First-principles data

Formula & Symmetry & Case & Method & Remark & Result \\
\hline
intermetallic SrAuSn$_3$ & Cmmm & - & r²SCAN & - & EFG tensor eigenvalue V$_{zz}$ for Sr -1.23 ×10²¹ V/m²; EFG asymmetry (Sr) 0.20; absolute value of the nuclear quadrupole coupling constant of strontium 9.09 MHz; highest ν$_{NQR}$(Sr) 1.51 MHz \\
intermetallic Nb$_3$Cr$_2$Mo$_4$ & P$\bar{3}$m1 & - & HSE06 & - & calculated E$_{gap}$ 0.00 eV \\
Bi$_3$Sb (bismuth antimonide) & R3m & - & r2SCAN+rVV10 & - & incompressibility 36 GPa \\
BaCu$_2$O$_2$ (barium copper oxide) & I4$_1$/amd & copper vacancy (V$_\text{Cu}$), in the growth that favours it most & r2SCAN with HSE06 band edges & further charges may be stable & charge-state +1 formation energy (E$_F$ at the VB maximum) 2.33 eV; charge-state 0 formation energy (E$_F$ at the VB maximum) 1.56 eV; charge-state -1 formation energy (E$_F$ at the VB maximum) 2.08 eV \\
intermetallic Rh$_3$Zn$_2$Sn & P$\bar{3}$m1 & - & PBEsol with spin–orbit coupling & - & phonon energy at 50% accumulation of the 77 K electrical resistivity 14 meV \\
Y$_3$Sc$_3$IrTe$_2$ (yttrium scandium iridium telluride) & P$\bar{6}$2m & - & r²SCAN & - & 4d-projected local density of states at the Fermi level per eV per yttrium atom 0.88; 3d-projected local density of states at the Fermi level per eV per scandium atom 0.98; 5d-projected local density of states at the Fermi level per eV per iridium atom 0.37; 5s-projected local density of states at the Fermi level per eV per tellurium atom 0.005; 5p-projected local density of states at the Fermi level per eV per tellurium atom 0.049 \\
double perovskite La$_2$NiPtO$_6$ & - & (111) surface plane & r²SCAN & - & γ$_{surf}$ 1.46 J/m² \\
C$_4$H$_7$N$_7$O$_4$ & P$\bar{1}$ & - & r2SCAN+rVV10 & - & E$_{hull}$ 484 meV per atom; cohesive energy per atom 4.31 eV per atom; mass per unit volume 1.79 g/cm³ \\
AcHICl & R3m & at 600 K & r2SCAN+rVV10 & - & lattice thermal conductivity along the a axis 2.7 W/(m·K); b-axis lattice thermal conductivity 2.7 W/(m·K); κ$_L$ along c 0.45 W/(m·K) \\
Ta3Nb4Ir6 & R-3m & - & PBEsol & - & ΔE$_f$ -0.52 eV per atom \\
iron arsenide sulfide (FeAsS) & P2$_1$/c & (001) surface plane, As termination above S & r²SCAN & - & γ$_{surf}$ 1.21 J/m² \\
InOBr/In2Se3-oct bilayer & - & - & r2SCAN+rVV10 & - & interlayer adhesion energy 10.2 meV/Å^2; d$_{int}$ 3.48 Å; interface dipole -0.0490 eV \\
C$_{15}$H$_{14}$N$_2$OS$_2$ & P$\bar{1}$ & - & r2SCAN+rVV10 & - & E$_{hull}$ 176 meV per atom; cohesive energy per atom 4.99 eV per atom; mass per unit volume 1.44 g/cm³ \\
intermetallic Ca$_3$Au$_4$In$_2$Ga$_2$ & P$\bar{3}$m1 & - & r²SCAN & - & shear elastic modulus 23.2 GPa; modulus of elasticity 62.0 GPa; negative ratio of transverse to axial strain 0.33; mass per unit volume 8.46 g/cm³; K 59.3 GPa; universal anisotropy index (5G_V/G$_R$ + K$_V$/K$_R$ − 6) 0.48 \\
SrNi2V2O8 & I41cd & - & r2SCAN+U & - & VB1–VB2 splitting in the spin channel of the VBM 0.00 eV \\
KSnAs (potassium tin arsenide) & P6$_3$mc & p-type transport & HSE06 with spin–orbit coupling & - & thermopower S with 1e+18 carriers/cm³ at 300 K 427 μV/K; thermopower S with 1e+19 carriers/cm³ at 300 K 238 μV/K; thermopower S with 1e+20 carriers/cm³ at 300 K 89 μV/K \\
Ca2LuRuO6 & P21/c & - & r2SCAN with spin–orbit coupling & - & MCA constant 0.085 MJ/m³; MAE 0.066 meV per magnetic atom \\
barium gallate (BaGa$_2$O$_4$) & Ama2 & conduction-band electrons & r2SCAN with spin–orbit coupling & - & thermopower S with 1e+18 carriers/cm³ at 600 K -463 μV/K; thermopower S with 1e+19 carriers/cm³ at 600 K -268 μV/K; thermopower S with 1e+20 carriers/cm³ at 600 K -103 μV/K \\
Rb$_4$BeO$_3$ (rubidium beryllium oxide) & P$\bar{1}$ & - & r²SCAN & - & conduction-band effective mass at 8° from [110] 0.43 mₑ; conduction-band effective mass at 20° from [1$\bar{1}$0] 0.47 mₑ; conduction-band effective mass at 20° from [1$\bar{1}$1] 0.51 mₑ \\
Ti$_3$AtCl$_7$ & Cm & - & HSE06 & - & maximum magnitude of the atomic-sphere moment μ(Ti) 1.14 Bohr magnetons \\
CuZn2AlTe4 & I-42m & - & PBEsol & - & C$_{33}$ 75.11 GPa; C$_{44}$ 33.48 GPa; ν$_H$ 0.299; v$_L$ (polycrystal) 3.961 km s⁻¹; isotropic aggregate V$_S$ 2.119 km s⁻¹; θ$_D$^el 233.8 K \\
LaTaO4 & I41/amd & on the lattice of LaVO4 & PET-OMat-S (machine-learned potential) & - & lowest zone-center optical phonon frequency (negative if imaginary) -51.75 cm⁻¹ \\
gallium monoarsenide (GaAs) & - & oxygen-selenium pair (O$_\text{As}$–Se$_\text{As}$) & r²SCAN & - & complex binding energy (energy cost of separating the pair) for O$_\text{As}$ (q = +1) + Se$_\text{As}$ (q = +1) -> (O$_\text{As}$–Se$_\text{As}$) (q = +2) -0.15 eV \\
Mg2Cd4S5Se & Pmm2 & - & HSE06 & - & calculated lowest direct bandgap 1.514 eV \\
Sb$_4$As$_2$Se$_3$ & C2/m & - & GW (G0W0@HSE06) & - & Z factor at the valence band edge 0.76; quasiparticle weight at the conduction band minimum 0.77 \\
Im$\bar{3}$m Nb (110)/Pm$\bar{3}$n W (110) stack & - & - & r2SCAN+rVV10 & - & work per unit area to separate the interface into two free surfaces 5.41 J/m²; smallest cross-interface atomic separation 2.59 Å; Φ(Nb) − Φ(W) 0.49 eV \\
BaCaZn2 & Amm2 & - & r²SCAN & - & EFG tensor eigenvalue V$_{zz}$ for Ba -2.73 ×10²¹ V/m²; EFG asymmetry (Ba) 0.37; absolute value of the nuclear quadrupole coupling constant of barium 15.6 MHz; highest ν$_{NQR}$(Ba) 7.97 MHz; EFG tensor eigenvalue V$_{zz}$ for Ca 1.62 ×10²¹ V/m²; EFG asymmetry (Ca) 0.71 \\
Ba3Mg3Ag8 & Immm & - & r²SCAN & - & real part of the dielectric function at 633 nm -12; ε$_2$ at 633 nm 12 \\
half-Heusler HfCoSb & - & - & r2SCAN with spin–orbit coupling & - & energy separation of the spin-split valence bands 0.00 meV; conduction-band spin splitting 0.00 meV; spin-splitting coefficient α$_{CB}$ 0.07 eV Å \\
ZrSn$_2$Se$_6$ (zirconium tin selenide) & R$\bar{3}$ & - & HSE06+D3(BJ) & - & lowest zone-center optical phonon frequency (negative if imaginary) 14.63 cm⁻¹ \\
cesium hexafluoroaurate(V) (CsAuF$_6$) & R$\bar{3}$ & (10$\bar{1}$0) surface plane, F termination above half a plane of F and F, from the bulk band edges & HSE06 & - & valence band maximum below the vacuum level 10.52 eV \\
Fe$_3$TiO$_6$ (iron titanium oxide) & P1 & - & r2SCAN+U & - & maximum phonon wavenumber 711 cm⁻¹; zone-center wavenumber ν$_{LO}$ of the highest longitudinal mode 694 cm⁻¹; centroid of the phonon DOS 357 cm⁻¹; Debye temperature from the mean lattice vibrational frequency 685 K; largest phonon band gap 0 cm⁻¹; ZPE 66.4 meV per atom \\